{"formula": "BiMgSbSr₂", "sg": "Cmc2₁, No. 36", "xc": "r2SCAN+rVV10", "excess energy of the non-polar reference phase over the polar crystal [meV atom⁻¹]": 54.5}